With r²SCAN, we obtain for GaPaSe4 [P4/nbm] a total spin moment per formula unit of 0.00 μB.

With r2SCAN+U+rVV10, we obtain for Ga2TiO4Se [I4/mmm] a total spin moment per formula unit of 0.00 μB.

With GGA-PBEsol, we obtain for CsW$_{2}$O$_{6}$ [Fd$\bar{3}$m] a total spin moment per formula unit of 0.98 μB.

With r2SCAN+rVV10, we obtain for In$_{4}$Te$_{4}$SeS [P3m1] a total spin moment per formula unit of 0.00 μB.